La₄Pd₃Sn (space group Pmm2)
functional: DFT-r2SCAN
absorption cross section per unit volume of a small sphere in water from 400 to 700 nm: 19 μm²/μm³
absorption cross section per unit volume of a small sphere in water from 700 to 1350 nm: 6.0 μm²/μm³

CdZnTe₂ (space group P-4m2)
functional: r²SCAN and r²SCAN+rVV10
ε∞: 7.69
ionic permittivity: 2.82
refractive index: 2.77
birefringence: 0.009
R (below Eg): 0.221
clamped-ion polarisability: 20.6 Å³ per formula unit

BaCa₂SeO₆ (space group R-3), +1% biaxial strain in the (0001) plane
functional: DFT-PBEsol
static relative permittivity: 14.3

CrPuS₃ (space group Pnma)
functional: DFT-r2SCAN
calculated energy gap Eg in the insulating spin channel: 1.05 eV